Simulation summary

Task: estimate the r²SCAN, intrinsic part, bands filled at 300 K result for hexagonal Pt4InBiTe2 [P-6m2].
Answer: r2SCAN SHC 320 ħ/e S/cm and r²SCAN intrinsic SHC for a spin current polarized along its flow direction 46 ħ/e S/cm